Simulation summary

Crystal  Symmetry  Theory  Result
Li3Rh3GeO8  R-3m  r²SCAN  field gradient Vzz (Li) 0.078 ×10²¹ V/m²; field gradient's asymmetry (Li) 0.66; quadrupole coupling size (Li) 0.076 MHz; highest NQR line (Li) 0.041 MHz; field gradient Vzz (Rh) 2.64 ×10²¹ V/m²; field gradient's asymmetry (Rh) 0.82
NaSn(HPO4)F  Pnma, No. 62  r2SCAN+rVV10  field gradient Vzz (H) 3.30 ×10²¹ V/m²; field gradient's asymmetry (H) 0.11; quadrupole coupling size (H) 0.228 MHz; highest NQR line (H) 0.177 MHz; field gradient Vzz (P) 4.72 ×10²¹ V/m²; field gradient's asymmetry (P) 0.63
LaY2Au  Pnma, No. 62  r²SCAN  field gradient Vzz (La) -9.48 ×10²¹ V/m²; field gradient's asymmetry (La) 0.47; quadrupole coupling size (La) 47.2 MHz; highest NQR line (La) 9.89 MHz; field gradient Vzz (Y) 5.46 ×10²¹ V/m²; field gradient's asymmetry (Y) 0.57
Ti2Sb  I4/mmm, No. 139  r²SCAN  field gradient Vzz (Sb) -1.67 ×10²¹ V/m²; field gradient's asymmetry (Sb) 0.30; quadrupole coupling size (Sb) 21.9 MHz; highest NQR line (Sb) 6.45 MHz
NaBaInTe3  P21/m  r2SCAN+rVV10  field gradient Vzz (Na) 0.31 ×10²¹ V/m²; field gradient's asymmetry (Na) 0.37; quadrupole coupling size (Na) 0.782 MHz; highest NQR line (Na) 0.400 MHz; field gradient Vzz (Ba) 4.81 ×10²¹ V/m²; field gradient's asymmetry (Ba) 0.32
V5SiB2  I4/mcm  r²SCAN  field gradient Vzz (Si) 1.15 ×10²¹ V/m²; field gradient's asymmetry (Si) 0.00; field gradient Vzz (B) 0.40 ×10²¹ V/m²; field gradient's asymmetry (B) 0.21; quadrupole coupling size (B) 0.388 MHz; highest NQR line (B) 0.195 MHz
Ti5Sb3Se  P63/mcm, No. 193  r²SCAN  field gradient Vzz (Sb) 16.1 ×10²¹ V/m²; field gradient's asymmetry (Sb) 0.07; quadrupole coupling size (Sb) 212 MHz; highest NQR line (Sb) 63.4 MHz; field gradient Vzz (Se) -3.56 ×10²¹ V/m²; field gradient's asymmetry (Se) 0.00
Co2Ni9Pd  P4/mmm, No. 123  r²SCAN  field gradient Vzz (Co) 4.27 ×10²¹ V/m²; field gradient's asymmetry (Co) 0.00; quadrupole coupling size (Co) 43.4 MHz; highest NQR line (Co) 9.30 MHz
TlTbTe2  R-3m  r2SCAN+rVV10  field gradient Vzz (Tl) -3.12 ×10²¹ V/m²; field gradient's asymmetry (Tl) 0.00; field gradient Vzz (Te) 3.46 ×10²¹ V/m²; field gradient's asymmetry (Te) 0.00
Er(SeO3)Cl  Pnma  r²SCAN  field gradient Vzz (Se) -36.0 ×10²¹ V/m²; field gradient's asymmetry (Se) 0.17; field gradient Vzz (Cl) 5.62 ×10²¹ V/m²; field gradient's asymmetry (Cl) 0.31; quadrupole coupling size (Cl) 11.1 MHz; highest NQR line (Cl) 5.64 MHz
C10H13NO5  P-1, No. 2  r2SCAN+rVV10  field gradient Vzz (N) 2.72 ×10²¹ V/m²; field gradient's asymmetry (N) 0.21; quadrupole coupling size (N) 1.34 MHz; highest NQR line (N) 1.08 MHz
Ca3Ni7Sn2  R-3m, No. 166  r²SCAN  field gradient Vzz (Sn) -13.0 ×10²¹ V/m²; field gradient's asymmetry (Sn) 0.00